Computed values

Task: estimate the r2SCAN result for FNi2O4P (Cc).
Answer: calculated E_g 2.30 eV

Task: estimate the HSE06 result for Y4PNS2 (P2/m).
Answer: calculated E_g 0.00 eV

Task: estimate the HSE06 result for PaSc2Se6Tl2 (C2/m).
Answer: calculated E_g 1.95 eV

Q: What does HSE06 give for silver indium selenide (AgInSe2) (P42/m) (uniaxially strained by +1% along [100], zero transverse strain)?
A: The calculated E_g is 3.22 eV.
In experiments on unstrained AgInSe2 (chalcopyrite, I-42d), the band gap is 1.23 eV.

Q: What does HSE06 give for S3ScTi (C2/m)?
A: The calculated E_g is 1.04 eV.

Task: estimate the r2SCAN result for Al4Li9 (C2/m).
Answer: calculated E_g 0.00 eV

Task: estimate the HSE06 result for K11Bi5O12 (Cm).
Answer: calculated E_g 1.26 eV

Q: What does r2SCAN give for CuNi8Sc3 (R3m)?
A: The calculated E_g is 0.00 eV.